Computed values

At the PET-OMAD-S (machine-learned potential) level, galena (lead(II) sulfide) shows a unit cell volume of 205.9 Å³ and a number of atoms in the cell of 8.
At the MACE-MPA-0 (machine-learned potential) level, Li2ScYS4 (C2/m) shows a unit cell volume of 308.3 Å³, a number of formula units Z of 2 and a volume per atom of 19.27 Å³.
According to SCAN, skutterudite rhodium triantimonide has a unit cell volume of 792.3 Å³ and a number of atoms in the cell of 32.
At the r2SCAN level, Pb3Nb2ZrO9 (P-3m1, No. 164) shows a unit cell volume of 205.5 Å³ and a number of formula units Z of 1.
According to r2SCAN, W2CrMn3 (R-3m, No. 166) has a unit cell volume (hexagonal axes, 18 atoms) of 234.5 Å³.
At the PBEsol+D3 level, indium monosulfide (Pnnm, No. 58) (remark: doubtful: it relaxed to a cell whose proportions differ from the given one's by over 8%) shows a unit cell volume of 179.7 Å³ and a number of formula units Z of 4.
According to r2SCAN, Mg2Cd3Pb4 (I4/mmm, No. 139) has a unit cell volume of 464.4 Å³ and a number of formula units Z of 2.
At the r2SCAN level, Mg2HfZr3N6 (C2/m, No. 12) shows a unit cell volume of 276.5 Å³, a number of formula units Z of 2 and a volume per atom of 11.52 Å³.